DFT results

Within HSE06 + SOC, conduction-band electrons in In$_2$Se$_3$ in Imm2, no. 44 is found to have a Seebeck coefficient S at T = 600 K and doping concentration 1e+18 cm⁻³ of -339 μV K⁻¹, a Seebeck coefficient S at T = 600 K and doping concentration 1e+19 cm⁻³ of -159 μV K⁻¹ and a Seebeck coefficient S at T = 600 K and doping concentration 1e+20 cm⁻³ of -50 μV K⁻¹.